DFT results

C3Mo2V (P63/mmc)
functional: DFT (PBE)
crystal density: 7.66 g/cm3
energy relative to competing phases: 123 meV per atom
crystal binding energy relative to isolated atoms: 7.07 eV/atom
DOS at the Fermi level: 0.59 per eV per atom

As2Hf6Ni (P-62m)
functional: r2SCAN meta-GGA
crystal density: 12.62 g/cm3
energy relative to competing phases: -16 meV per atom
crystal binding energy relative to isolated atoms: 6.14 eV/atom
DOS at the Fermi level: 0.58 per eV per atom